{"formula": "RbWBr6", "sg": "C2/c", "xc": "r2SCAN+U+rVV10 shifted to the HSE06 gap", "theoretical blueshift of the absorption onset from the bandgap [eV]": 0.31, "direct absorption edge (α = 10 μm⁻¹) [eV]": 1.71, "α_dir(589 nm) [per μm]": 16, "η_max of an ideal 0.5 μm thick solar cell (direct transitions only) [%]": 23.8}
{"formula": "monoclinic AsP5", "sg": "Cm, #8", "xc": "r2SCAN+rVV10 shifted to the HSE06 gap", "theoretical blueshift of the absorption onset from the bandgap [eV]": 0.04, "direct absorption edge (α = 10 μm⁻¹) [eV]": 2.42, "α_dir(589 nm) [per μm]": 6.7, "η_max of an ideal 0.5 μm thick solar cell (direct transitions only) [%]": 22.5}
{"formula": "trigonal Ba3NiRuSbO9", "sg": "P-3m1, #164", "xc": "r2SCAN+U shifted to the HSE06 gap", "theoretical blueshift of the absorption onset from the bandgap [eV]": 0.27, "direct absorption edge (α = 10 μm⁻¹) [eV]": 3.13, "α_dir(589 nm) [per μm]": 0.00, "η_max of an ideal 0.5 μm thick solar cell (direct transitions only) [%]": 5.6}
{"formula": "monoclinic NaPbTaO5", "sg": "C2/c, #15", "xc": "r2SCAN shifted to the HSE06 gap", "theoretical blueshift of the absorption onset from the bandgap [eV]": 0.32, "direct absorption edge (α = 10 μm⁻¹) [eV]": 3.51, "α_dir(589 nm) [per μm]": 0.00, "η_max of an ideal 0.5 μm thick solar cell (direct transitions only) [%]": 5.4}
{"formula": "triclinic C20H11ClN2O3", "sg": "P-1, #2", "xc": "r2SCAN+rVV10 shifted to the HSE06 gap", "theoretical blueshift of the absorption onset from the bandgap [eV]": 0.08, "direct absorption edge (α = 10 μm⁻¹) [eV]": 3.43, "α_dir(589 nm) [per μm]": 0.45, "η_max of an ideal 0.5 μm thick solar cell (direct transitions only) [%]": 21.2}
{"formula": "orthorhombic Li2NbCl6", "sg": "Pnnm, #58", "xc": "r2SCAN shifted to the HSE06 gap", "theoretical blueshift of the absorption onset from the bandgap [eV]": 0.06, "direct absorption edge (α = 10 μm⁻¹) [eV]": 4.29, "α_dir(589 nm) [per μm]": 0.00, "η_max of an ideal 0.5 μm thick solar cell (direct transitions only) [%]": 12.0}
{"formula": "monoclinic FrCo3O6", "sg": "C2/m, #12", "xc": "r2SCAN+U shifted to the HSE06 gap", "theoretical blueshift of the absorption onset from the bandgap [eV]": 0.08, "direct absorption edge (α = 10 μm⁻¹) [eV]": 2.86, "α_dir(589 nm) [per μm]": 0.00, "η_max of an ideal 0.5 μm thick solar cell (direct transitions only) [%]": 8.2}
{"formula": "Sr5Ga2As6", "sg": "Pbam", "xc": "r2SCAN+rVV10 shifted to the HSE06 gap", "theoretical blueshift of the absorption onset from the bandgap [eV]": 0.66, "direct absorption edge (α = 10 μm⁻¹) [eV]": 2.03, "α_dir(589 nm) [per μm]": 14, "η_max of an ideal 0.5 μm thick solar cell (direct transitions only) [%]": 11.5}
{"formula": "tetragonal Rb2Eu2SbAs", "sg": "P4mm, #99", "xc": "r2SCAN+rVV10 shifted to the HSE06 gap", "theoretical blueshift of the absorption onset from the bandgap [eV]": 0.08, "direct absorption edge (α = 10 μm⁻¹) [eV]": 1.62, "α_dir(589 nm) [per μm]": 9.9, "η_max of an ideal 0.5 μm thick solar cell (direct transitions only) [%]": 29.9}
{"formula": "orthorhombic LiMnPaS4", "sg": "Imma, #74", "xc": "r2SCAN shifted to the HSE06 gap", "theoretical blueshift of the absorption onset from the bandgap [eV]": 0.24, "direct absorption edge (α = 10 μm⁻¹) [eV]": 2.55, "α_dir(589 nm) [per μm]": 0.058, "η_max of an ideal 0.5 μm thick solar cell (direct transitions only) [%]": 16.1}
{"formula": "monoclinic MnF3", "sg": "C2/c, #15", "xc": "r2SCAN+U shifted to the HSE06 gap", "theoretical blueshift of the absorption onset from the bandgap [eV]": 0.01, "direct absorption edge (α = 10 μm⁻¹) [eV]": 3.44, "α_dir(589 nm) [per μm]": 0.00, "η_max of an ideal 0.5 μm thick solar cell (direct transitions only) [%]": 14.6}
{"formula": "monoclinic Na2SmAcTe4", "sg": "P2/m, #10", "xc": "r2SCAN+rVV10 shifted to the HSE06 gap", "remark": "4f levels left out", "theoretical blueshift of the absorption onset from the bandgap [eV]": 0.70, "direct absorption edge (α = 10 μm⁻¹) [eV]": 2.82, "α_dir(589 nm) [per μm]": 0.044, "η_max of an ideal 0.5 μm thick solar cell (direct transitions only) [%]": 7.9}
{"formula": "triclinic RbPtH2Cl8", "sg": "P-1, #2", "xc": "r2SCAN+rVV10 shifted to the HSE06 gap", "theoretical blueshift of the absorption onset from the bandgap [eV]": 0.07, "direct absorption edge (α = 10 μm⁻¹) [eV]": 1.85, "η_max of an ideal 0.5 μm thick solar cell (direct transitions only) [%]": 31.3}
{"formula": "RbYS4", "sg": "P4/nbm", "xc": "r2SCAN shifted to the HSE06 gap", "theoretical blueshift of the absorption onset from the bandgap [eV]": 1.19, "direct absorption edge (α = 10 μm⁻¹) [eV]": 3.72, "α_dir(589 nm) [per μm]": 0.00, "η_max of an ideal 0.5 μm thick solar cell (direct transitions only) [%]": 2.2}
{"formula": "orthorhombic CsRbMgSn", "sg": "Amm2, #38", "xc": "r2SCAN shifted to the HSE06 gap", "theoretical blueshift of the absorption onset from the bandgap [eV]": 0.43, "direct absorption edge (α = 10 μm⁻¹) [eV]": 1.49, "α_dir(589 nm) [per μm]": 51, "η_max of an ideal 0.5 μm thick solar cell (direct transitions only) [%]": 10.7}
{"formula": "trigonal Ac2SnCl2", "sg": "P-3m1, #164", "xc": "r2SCAN+rVV10 shifted to the HSE06 gap", "theoretical blueshift of the absorption onset from the bandgap [eV]": 0.24, "direct absorption edge (α = 10 μm⁻¹) [eV]": 1.34, "α_dir(589 nm) [per μm]": 29, "η_max of an ideal 0.5 μm thick solar cell (direct transitions only) [%]": 23.9}